Simulation summary

## TaNb3Se8 in P2/m
DFT-PBEsol results
unit cell volume (12 atoms): 255.0 Å³

## TlSbO3 in I213
r2SCAN+rVV10 results
unit cell volume: 626.0 Å³
number of formula units Z: 8